Calculated properties

With r²SCAN+rVV10, we obtain for Sb2Se5Sn2 [P-3m1, trigonal] a mean Bader charge (Sn) of 0.93 e, a mean Bader charge (Sb) of 0.97 e and a mean Bader charge (Se) of -0.76 e.
Calculations on Hf2Se8SnV [P3m1, trigonal] with vdW-DF-cx yield a net moment of 0.09 μB per atom.